1. Ir3SrB2 (P6/mmm, No. 191): r2SCAN unit-cell volume 82.17 Å³, number of formula units Z 1
2. HfLuN (P3m1, No. 156): r2SCAN unit cell volume 100.2 Å³, number of formula units Z 2, volume per atom 16.70 Å³